First-principles data

LaNiGe2 (Cmcm); r2SCAN; electron–phonon mass-enhancement parameter λ: 0.40; share of the total EPC constant due to the three lowest-frequency phonon branches: 18 %; superconducting critical temperature Tc: 0.30 K; Tc^aniso: 0.41 K; Tc (McMillan): 0.34 K; Tc^AD: 0.34 K
Sc3RuPt2Ga3 (P-62m); PBEsol with spin–orbit coupling; electron–phonon mass-enhancement parameter λ: 0.51; share of the total EPC constant due to the three lowest-frequency phonon branches: 27 %; superconducting critical temperature Tc: 1.1 K; Tc^aniso: 1.2 K; Tc (McMillan): 1.3 K; Tc^AD: 1.4 K
Pt₂YCa (P4/mmm); r2SCAN; electron–phonon mass-enhancement parameter λ: 0.21; share of the total EPC constant due to the three lowest-frequency phonon branches: 43 %; superconducting critical temperature Tc: 0.00 K; Tc^aniso: 0.00 K; phonon-enhanced Sommerfeld coefficient: 4.6 mJ/(K² mol of formula units); density of states at the Fermi level for both spins: 0.40 per eV per atom
Heusler GaZrNi₂ (Fm3̄m); r2SCAN; electron–phonon mass-enhancement parameter λ: 1.78; share of the total EPC constant due to the three lowest-frequency phonon branches: 84 %; superconducting critical temperature Tc: 9.1 K; Tc^aniso: 9.4 K; Tc (McMillan): 7.5 K; Tc^AD: 8.8 K [measured: electron–phonon coupling constant 0.551 (Heusler, by McMillan's formula, assuming mu* = 0.13), superconducting temperature 2.85 K (Heusler)]